Ge2Te3 [P-31m] by r2SCAN+rVV10 → unit cell volume (10 atoms) 296.2 Å³
PtSn$_{3}$Ta$_{2}$ [Cmmm] by r2SCAN → volume of the unit cell (12 atoms) 273.2 Å³
Co$_{2}$Fe$_{3}$ [Fmmm] by PET-OMat-S (machine-learned potential) → cell volume V (Z = 4) 228.7 Å³
Ti3NbRu4 [Pmmm] by LDA → unit cell volume 113.8 Å³, number of atoms in the cell 8